DFT results

We ran PBE on matlockite-type BaFBr [P4/nmm] and found that its unit cell volume (6 atoms) is 156.3 Å³.
We ran PBE on NiRuSi₄ [P4/mmm, tetragonal] and found that its unit cell volume (6 atoms) is 85.99 Å³.
When Hg₃SSeTe₂Zn [Amm2, orthorhombic] is calculated with r²SCAN+D3(BJ)-ATM, the unit cell volume is 469.2 Å³, the number of formula units Z is 2 and the volume per atom is 29.33 Å³.
We ran TM on Ru5PdSi4 [P4/mmm] and found that its unit cell volume (Z = 1) is 127.6 Å³.
We ran LDA on Sc3HfSi8 [Pmm2] and found that its conventional cell volume is 188.4 Å³ and its number of formula units Z is 1.
When O₅Pb₂W [C2/c, monoclinic] is calculated with MACE-MPA-0 (machine-learned potential), the volume of the conventional unit cell is 512.3 Å³, the number of atoms in the cell is 32 and the volume per atom is 16.01 Å³.
When AlAu₂BaSn [P4/nmm, tetragonal] is calculated with PBEsol, the cell volume (Z = 2) is 238.6 Å³ and the volume per atom is 23.86 Å³.
When WFePt2 [P4/mmm] is calculated with r2SCAN, the volume of the unit cell (4 atoms) is 58.16 Å³.
When Gd7LuNb8O32 [C2] is calculated with r2SCAN, the volume of the unit cell is 1209 Å³, the number of formula units Z is 2 and the volume per atom is 12.59 Å³.
When GePb₃Se₄ [P4/mmm, tetragonal] is calculated with LDA, the unit-cell volume is 205.3 Å³ and the number of formula units Z is 1.
We ran r2SCAN on AlGa [P4/nmm, tetragonal] and found that its volume of the conventional unit cell is 66.76 Å³, its number of formula units Z is 2 and its volume per atom is 16.69 Å³.
When F₆TiY [Fm3̄m, cubic] is calculated with PBEsol, the unit cell volume is 560.7 Å³ and the number of formula units Z is 4.
When tungsten is calculated with LAK, the unit-cell volume (2 atoms) is 32.99 Å³ and the volume per atom is 16.49 Å³.
We ran PBEsol on Ga₂MoO₈Sb [Cmmm, orthorhombic] (remark: not the ground state; doubtful) and found that its cell volume V (Z = 2) is 259.1 Å³.
When CsPt₃Tl [P3̄m1, trigonal] is calculated with r2SCAN, the unit cell volume is 363.9 Å³ and the number of formula units Z is 2.
We ran HSE06 on CuMgNaS₄Sn [Pc, monoclinic] and found that its unit cell volume (16 atoms) is 375.5 Å³.
We ran rev-vdW-DF2 on As₂Te₅ [C2/m, monoclinic] and found that its unit cell volume is 429.2 Å³, its number of formula units Z is 2 and its volume per atom is 30.65 Å³.
We ran r2SCAN on MgMn₃Se₂Te₂ [P3m1, trigonal] and found that its cell volume V (8 atoms) is 234.3 Å³ and its volume per atom is 29.28 Å³.
When L21 CuNi₂Sn is calculated with PBEsol, the unit cell volume (16 atoms) is 205.0 Å³ and the volume per atom is 12.81 Å³.
We ran HSE06 on CsCl-type neptunium arsenide [Pm3̄m, cubic] and found that its unit cell volume (Z = 1) is 46.51 Å³ and its volume per atom is 23.26 Å³.
When Cu3ScAl2O6 [P63/mcm] is calculated with r2SCAN, the volume of the unit cell is 259.2 Å³, the number of atoms in the cell is 24 and the volume per atom is 10.80 Å³.
When BrH₃S [R3m, rhombohedral] is calculated with rev-vdW-DF2, the unit cell volume (hexagonal axes) is 227.4 Å³, the number of formula units Z is 3 and the volume per atom is 15.16 Å³.
When Mo₃S₂Te₆W [Imm2, orthorhombic] is calculated with r²SCAN+rVV10, the cell volume is 578.4 Å³, the number of formula units Z is 2 and the volume per atom is 24.10 Å³.
When Au₂CrO₄Sc [P3̄m1, trigonal] is calculated with PBE, the conventional cell volume is 105.9 Å³, the number of formula units Z is 1 and the volume per atom is 13.23 Å³.